With HSE06 + spin-orbit coupling, we obtain for electrons in In2SiTe6 (C2/c) a thermopower at 600 K for a doping level of 1e+18 cm⁻³ of -625 μV K⁻¹, a thermopower at 600 K for a doping level of 1e+19 cm⁻³ of -427 μV K⁻¹, a thermopower at 600 K for a doping level of 1e+20 cm⁻³ of -232 μV K⁻¹ and a thermopower at 600 K for a doping level of 1e+21 cm⁻³ of -63 μV K⁻¹.
With r²SCAN+rVV10, we obtain for the orthorhombic InVO4 (010)/hexagonal CuScO2 (10-10) interface an ideal work of separation of 1.30 J/m2, a shortest distance across the interface of 1.88 Å and an interface dipole of 1.80 eV.
With r²SCAN, we obtain for Cu2Sn3Pb (Pn-3m) a volume of 22.9 A^3/atom.
With r²SCAN, we obtain for a disordered solid solution of Ir0.492Ag0.508 (Fm-3m) a volume of 15.6 A^3/atom.
With r²SCAN, we obtain for Zr2NiPt (Amm2) a DOS(E_F) (with SOC) of 0.46 per eV per atom and a cohesive energy per atom with spin-orbit coupling (SOC) of 6.04 eV atom⁻¹.
Calculations on MgHf3N4 (Pm-3m) with GGA-PBEsol yield a volume of 11.1 A^3/atom.
Calculations on Ru-99 Moessbauer spectrometry of SrRuGa2 (R-3m) with r²SCAN yield an isomer shift (IS) at the Ru site relative to Ru metal of -0.35 mm/s, a ruthenium nuclear quadrupole coupling e²Qq of 0.18 mm/s, a principal EFG component V_zz at the Ru site of 2.39 ×10²¹ V/m² and a Ru-site field-gradient asymmetry parameter of 0.00.
With r²SCAN, we obtain for TiTa2Nb5 (I4/mmm) (remark: metallic, and in good metals electrons carry most of the heat) an electronic part of the thermal conductivity at 300 K derived from the electrical resistivity via the W–F law of 23 W/m-K, a Pugh's ratio B/G of 4.93, a compressional wave velocity of 4.53 km s⁻¹, a S-wave velocity V_S of 1.81 km s⁻¹, a mean sound speed of 2.05 km s⁻¹, a Debye temperature of 233 K and an amorphous limit of the lattice thermal conductivity of 0.66 W/m-K.
Calculations on BaLaZn2 (P4/mmm) with r²SCAN yield an optical dielectric constant (real part, 633 nm) of -5.2 and an ε_2 at 633 nm of 18.
Calculations on Na2Y2HfS6 (C2/m) with r²SCAN yield an energy above hull (E_hull) of 11 meV/atom, a cohesive energy per atom of 5.18 eV atom⁻¹, a ρ of 3.78 g/cm^3 and a formation energy per atom including spin-orbit coupling of -2.042 eV atom⁻¹.
With r²SCAN+rVV10, we obtain for ScTi2Co3 (P4/mmm) a degree of elongation of the equilibrium particle shape of 1, a Wulff shape flatness of 1.018, a percentage area of the main crystallographic form in the equilibrium habit of 36 %, an average surface energy γ_avg of the Wulff particle of 2.52 J/m2, a formation energy of a 5-nanometer particle of -0.118 eV atom⁻¹ and a sphericity Ψ of the equilibrium particle shape of 0.96.
Calculations on HfP2S6 (R3) with r²SCAN+rVV10 and r²SCAN yield a Fröhlich α (electrons) of 1.19, a conduction-band polaron binding energy of 47 meV and an average LO phonon energy of 39 meV.
Calculations on As16S17 (P1) with HSE06 yield a volume of 34.6 A^3/atom.
With r²SCAN, we obtain for the (001) surface of Cr4As3 (Cm) (ending in Cr over CrAs and, on the other side, ending in CrAs over As) an average surface formation energy of 1.01 J/m2 and a mean tensile surface stress averaged over in-plane directions of -0.1 N/m.
With r²SCAN, we obtain for the Co_{Cu} defect in Pd3Cu (Pm-3m) (1 out of 8) a largest atomic spin magnetic moment of 2.229 Bohr magnetons.
Calculations on amorphous Si0.63Al0.27B0.1Ox with r²SCAN+rVV10 (remark: a learned potential made the glass) yield an average Z*(Al) of 2.68 e, an average Z*(B) of 2.18 e, an average Z*(O) of -1.63 e and an average Z*(Si) of 3.20 e.
With r²SCAN, we obtain for Sc5Co4Ag (P4/mmm) a volume of 16.4 A^3/atom.
Calculations on InP/Cd0.1875Mg0.8125Se on InP(110) with HSE06 + spin-orbit coupling yield a valence band offset ΔE_v (positive if lower in Cd0.1875Mg0.8125Se) of 1.10 eV, a calculated bandgap of InP of 1.38 eV and a calculated bandgap of Cd0.1875Mg0.8125Se of 3.02 eV.
Calculations on NaSnCl3 (Cmc2_1) with M08-HX yield a calculated bandgap of 5.37 eV.
Calculations on P31c Si3N4(10-10) on Pmc21 AlInN2(100) [wurtzite (11-20)] with r²SCAN+rVV10 yield an ideal work of separation of 3.32 J/m2, a shortest distance across the interface of 1.75 Å and an interface dipole of 2.49 eV.
With PBEsol+SOC, we obtain for RhNiCu2 (Pmm2) a DOS near E_F (about ±0.2 eV) of 1.205 states/eV per atom, a largest atomic spin magnetic moment of 0.437 Bohr magnetons and a largest orbital moment magnitude on any atom of 0.030 Bohr magnetons.
Calculations on Y2Pt3InAl4 (P-4m2) with r²SCAN yield an imaginary part of the dielectric constant due to interband transitions at 0.5 eV of 76, an imaginary part of the dielectric constant due to interband transitions at 0.75 eV of 41, an imaginary part of the dielectric constant due to interband transitions at 1 eV of 27, an imaginary part of the dielectric constant due to interband transitions at 1.25 eV of 19, an imaginary part of the dielectric constant due to interband transitions at 1.5 eV of 19 and an imaginary part of the dielectric constant due to interband transitions at 2 eV of 11.
Calculations on C22H28Cd2Cl2N4O6 (P-1) with r²SCAN+rVV10 yield an effective mass of holes at 11° to the b-axis of 14 m_e.
Calculations on fcc Pu with r²SCAN yield an ω_p of 5.27 eV, an rms band velocity at the Fermi level of 3.37 ×10⁵ m/s and a resistivity–mean free path product (ρλ) of 6.71 ×10⁻¹⁶ Ω m².
With HSE06 + spin-orbit coupling, we obtain for n-type conduction in ordered RuSe0.5S1.5 (P2_1) a thermopower at 300 K for a doping level of 1e+18 cm⁻³ of -367 μV K⁻¹, a thermopower at 300 K for a doping level of 1e+19 cm⁻³ of -180 μV K⁻¹ and a thermopower at 300 K for a doping level of 1e+20 cm⁻³ of -53 μV K⁻¹.
Calculations on La2VPt3Si4 (P-4m2) with r²SCAN yield a principal EFG component V_zz at the La site of 3.58 ×10²¹ V/m², a La-site field-gradient asymmetry parameter of 0.24, a La quadrupolar coupling magnitude of 17.8 MHz, a max. NQR freq. (La) of 3.79 MHz and a V-site field-gradient asymmetry parameter of 0.00.
Calculations on SrLaO2I (Cmcm) with r²SCAN+rVV10 yield a La quadrupolar coupling magnitude of 88.1 MHz, a max. NQR freq. (La) of 18.8 MHz, a principal EFG component V_zz at the O site of 1.03 ×10²¹ V/m², an O-site field-gradient asymmetry parameter of 0.20, an O quadrupolar coupling magnitude of 0.638 MHz and a max. NQR freq. (O) of 0.190 MHz.
With r²SCAN, we obtain for La2Bi2Ti3O12 (Fmm2) (remark: signs depend on the cell's orientation) a piezoelectric stress coefficient e15 of 4.53 C m⁻², a piezoelectric stress coefficient e24 of -0.33 C m⁻², a piezoelectric stress coefficient e31 of 3.05 C m⁻², a piezoelectric stress coefficient e32 of 1.63 C m⁻² and a piezoelectric stress coefficient e33 of 3.82 C m⁻².
Calculations on the (0001) facet of TbCo3B2 (P6/mmm) (top layer TbB2, then 3 Co and, on the other side, top layer 3 Co, then TbB2) with r²SCAN yield an average surface formation energy of 2.58 J/m2 and a mean tensile surface stress averaged over in-plane directions of 1.7 N/m.
With r²SCAN+rVV10, we obtain for InSnF3 (P2_1/m) (remark: elastically unstable) a stiffness matrix element C44 of 5.9 GPa, a stiffness matrix element C55 of 7.9 GPa, a stiffness matrix element C66 of 13.7 GPa, a stiffness matrix element C15 of -2.0 GPa, a stiffness matrix element C25 of -2.3 GPa and a stiffness matrix element C35 of 5.0 GPa.
Calculations on Cs5InBr6 (C2/m) with r²SCAN+rVV10 yield a calculated E_g^dir of 3.99 eV.
Calculations on the S_{N}-Be_{Al} associate in w-AlN with r²SCAN yield an E_bind (energy released on pairing) for Be_{Al}^{0} + S_{N}^{+1} ⇌ (Be_{Al}–S_{N})^{+1} of 0.78 eV and an E_bind (energy released on pairing) for Be_{Al}^{-1} + S_{N}^{+1} ⇌ (Be_{Al}–S_{N})^{0} of 1.47 eV.